Calculated properties

With r2SCAN, we obtain for tetragonal Ca2Rh5GaSi2 (space group P4/mbm) a C_abs/V of a small sphere in water (400–700 nm) of 19 μm²/μm³ and a C_abs/V of a small sphere in water (700–1350 nm) of 5.7 μm²/μm³.

With r2SCAN, we obtain for monoclinic BaGe2F6 (space group C2/c) a mean Ba on-site force constant of 92 N/m, a mean Ge on-site force constant of 258 N/m and a mean F on-site force constant of 102 N/m.

With r2SCAN + spin-orbit coupling, we obtain for tetragonal Ag2InBSe4 (space group I-4) (remark: The undoped crystal's own electrons and holes change the coefficient by 10 μV/K or more up to 10¹⁸ per cm³ at 900 K, and the second set's often at heavier doping and lower temperature too. Those values hang on the gap, and on giving electrons and holes the same relaxation time. r2SCAN usually makes a gap too narrow. HSE06 gives these bands a gap of 1.51 eV) an undoped Seebeck coefficient at 600 K in the density-of-states scattering model of -728 μV/K and an undoped Seebeck coefficient at 900 K in the density-of-states scattering model of -460 μV/K.

With r2SCAN, we obtain for the (100) surface of CaO2 (space group Pna21) (ending in O over Ca, from the bulk band edges) a surface electron affinity (EA) of 0.3 eV.

Calculations on K4NaU3O12 (space group Im-3m) with r2SCAN yield a real dielectric function ε_1(633 nm) of 4.4 and an ε_2 at 633 nm of 0.16.

With r2SCAN+U, we obtain for monoclinic La2VO5 (space group P21) a cell volume per atom of 13 A^3/atom.

With r2SCAN with HSE06 band edges, we obtain for a V_Ag center in rhombohedral Ag3BO3 (space group R-3c) (remark: further charges may be stable) a trap level E_t − E_v (0/-1) of 0.81 eV and a trap depth E_c − E_t (0/-1) of 1.40 eV.

Calculations on monoclinic La8MgAg2 (space group C2/m) with r2SCAN yield a free-carrier plasma frequency of 2.49 eV, a Fermi-surface rms average of v_F of 2.77 ×10⁵ m/s, a λ × ρ_0 of 23.7 ×10⁻¹⁶ Ω m², a minimum plasma frequency of 2.21 eV, a Drude plasma energy (maximum over directions) of 2.66 eV and a ρλ along the most favorable axis of 21.2 ×10⁻¹⁶ Ω m².

Calculations on amorphous As35Ge30Se35 with r2SCAN with HSE06's shift (remark: a learned potential made the glass) yield an index of refraction at 1550 nm of 3.665.

Calculations on monoclinic C6H16Cl2N2 (space group P21/c) with r2SCAN+rVV10 yield a carbon 2p occupation number per atom of 3.0, a normalized first moment of the occupied C 2p projected density of states about the VBM of -4.06 eV, a hydrogen 1s occupation number per atom of 0.6, a normalized first moment of the occupied H 1s projected density of states about the VBM of -4.86 eV, a nitrogen 2p occupation number per atom of 3.9 and a normalized first moment of the occupied N 2p projected density of states about the VBM of -6.76 eV.

With PBEsol, we obtain for tetragonal LaScP2 (space group P4/mmm) (remark: doubtful) a resistivity ρ at 300 K of 95 μΩ-cm.

With AM05, we obtain for hexagonal FeCoPt (space group P63/mmc) a net magnetic moment μ of 1.6 μB per atom.